First-principles data

r2SCAN+rVV10 predicts that AgPtCl6 (C2/c) has a DOS at EF of 0.22 per eV per atom. DFT (r2SCAN) gives CaY2GaO (P4/mmm) a DOS at EF of 0.37 per eV per atom.